Calculated properties

Calculations on a vacant La site (Va_La) in LaOS (Cmce) (in the growth that favours it most) with r2SCAN with HSE06 band edges (remark: further charges may be stable) yield a defect formation enthalpy with the Fermi energy at midgap of 0.97 eV.